According to HSE06, TbMnSb2 [P4/nmm] (+2.4% biaxial strain in the (001) plane) has a computed E_gap of 0.00 eV.
According to HSEsol, a (11-20)-oriented film of Ca2SF2 (about 10 Å thick (on the ordered crystal's own axes)) has a computed E_gap of 4.00 eV.
At the r2SCAN level, tetragonal ScMg2Ni [I4/mmm, #139] shows an interband ε_2 at 3 eV of 12 and an interband ε_2 at 5 eV of 5.4.
According to r2SCAN with HSE06 band edges, C on O's site in wurtzite ZnO [P63mc] has an E_ZPL (hole capture, initial charge 0) of 1.35 eV, a structural relaxation energy after a defect of charge 0 captures a hole of 0.50 eV, an average phonon energy ⟨ħω⟩ for hole trapping at a defect of charge 0 of 42 meV, a lower-bound Huang-Rhys factor for capture of a hole by the defect with charge 0 of 11.9, a classical barrier ΔE_b for non-radiative hole capture in the 0 charge state of 0.37 eV and a vertical emission energy for radiative hole capture by the 0 state of 0.85 eV.
According to r2SCAN, a (001)-oriented surface of tetragonal Sr2CaPd4Sb3 [P-4m2, #115] (terminated by CaSb over Pd) has a work function φ of 2.76 eV.
According to r2SCAN+rVV10, triclinic C16H16N2OS [P-1, #2] has a nitrogen 2p occupation number per atom of 3.6, a normalized first moment of the occupied N 2p projected density of states about the VBM of -6.41 eV, a sulfur 3p occupation number per atom of 4.4 and a normalized first moment of the occupied S 3p projected density of states about the VBM of -1.39 eV.
At the r2SCAN level, tetragonal SrRu2P2 [I4/mmm, #139] shows an average Bader volume per Sr atom of 18.6 Å³, an average Bader volume per Ru atom of 17.2 Å³ and an average Bader volume per P atom of 19.6 Å³.
At the r2SCAN+rVV10 level, the (110) surface of defect chalcopyrite CdGa2Te4 [I-4] (ending in half a plane of CdGa over Te) shows a Ga surface-atom displacement along the outward normal, referenced to the slab center of -0.57 angstrom and a Cd surface-atom displacement along the outward normal, referenced to the slab center of -1.06 angstrom.
At the r2SCAN level, Sc4InN3 [P63/mmc] shows an rms displacement of Sc along c at 298 K of 0.059 angstrom, a r.m.s. amplitude of thermal vibration of Sc transverse to the c-axis at T = 298 K of 0.059 angstrom, an rms displacement of In along c at 298 K of 0.069 angstrom, a r.m.s. amplitude of thermal vibration of In transverse to the c-axis at T = 298 K of 0.093 angstrom, an rms displacement of N along c at 298 K of 0.067 angstrom and a r.m.s. amplitude of thermal vibration of N transverse to the c-axis at T = 298 K of 0.063 angstrom.
According to r2SCAN+U+rVV10, rhombohedral Co3MnO8 [R-3m, #166] has a conduction-band effective mass of 7.40 mₑ.
According to r2SCAN, Rb2TlCl5 [I4mm] has a V/N of 34.2 A^3/atom.
According to r2SCAN+rVV10, SrEu2SbI3 [P4/mmm] has a V/N of 40.2 A^3/atom.
At the HSE06 level, Pb2MnO4 [P-421c] shows a largest sphere-integrated Mn moment magnitude of 2.63 Bohr magnetons.
According to r2SCAN, Zr2FePtBi2 [I-42d] (remark: signs depend on the cell's orientation) has a piezoelectric modulus d14 of 14.6 pC/N and a piezoelectric modulus d36 of 32.6 pC/N.
According to r2SCAN+U, orthorhombic Na2InMoF8 [Cmmm, #65] has a μ_0M_s of 0.21 T.
At the AMSET without the carriers' screening of phonons (r2SCAN's bands fitted to HSE06's, with spin-orbit coupling) level, orthorhombic AgInS2 shows a p-type carrier mobility at 600 K computed with AMSET of 5 cm2/V·s, an AMSET power factor S²σ at optimal hole doping at 600 K of 7.4 μW/(cm K²), an AMSET thermopower at 600 K for 10¹⁹ cm⁻³ hole doping of 468 uV/K, a figure of merit zT at 600 K and optimal hole doping, using an assumed value of κ_l of 0.36, a μ_h (AMSET, 600 K, second-best axis) of 5 cm2/V·s and a Fröhlich scattering rate for holes in the pristine material at 600 K of 210.1 per ps.
At the r2SCAN+rVV10 level, triclinic C14H16N2O5S [P-1, #2] shows a V_zz(S) of -21.7 ×10²¹ V/m², an EFG asymmetry parameter η at the S site of 0.87, an unsigned quadrupole coupling constant (QCC) of S of 36.5 MHz and a highest pure quadrupole resonance frequency of sulfur of 20.4 MHz.
According to r2SCAN+rVV10 with HSE06 band edges, a Li interstitial defect (Li(i)) in monoclinic V2O5 [C2/m, #12] (remark: further charges may be stable) has an E_ZPL (hole capture, initial charge 0) of 2.67 eV, a structural relaxation energy after a defect of charge 0 captures a hole of 0.37 eV, an average phonon energy ⟨ħω⟩ for hole trapping at a defect of charge 0 of 80 meV, a lower-bound Huang-Rhys factor for capture of a hole by the defect with charge 0 of 4.6, a classical barrier ΔE_b for non-radiative hole capture in the 0 charge state of 3.62 eV and a vertical emission energy for radiative hole capture by the 0 state of 2.30 eV.
According to LAK, tetragonal ZrNi2Si2 [I4/mmm, #139] has a DOS near E_F (about ±0.4 eV) of 0.578 states/eV per atom.
At the PBEsol level, Ta-site Nb (Nb(Ta)) in rhombohedral Ti3TaC2N2 [R-3m, #166] (1 in 4) shows a DOS near E_F (about ±0.4 eV) of 0.362 states/eV per atom.
According to r2SCAN, a (001)-oriented surface of monoclinic MgHf5N6 [C2/m, #12] (terminated by a half layer of MgHf2 over 3 N) has a work function φ of 3.51 eV.
At the r2SCAN with spin–orbit coupling level, orthorhombic C7H8IN [P212121, #19] shows a SOC-corrected r2SCAN band gap of 3.38 eV.
At the r2SCAN+rVV10 level, tetragonal Ca4As2O(001)/cubic Li2AgSb(110) shows a work of separation W_sep of 0.88 J/m^2, a shortest nearest-neighbor distance across the interface of 2.45 angstrom and an interfacial dipole energy of -1.45 eV.
According to PBEsol, Hg substituting for In (3-fold site) in IrIn3 [Cmcm] (1 in 18) has a DOS near E_F (about ±0.4 eV) of 0.390 states/eV per atom.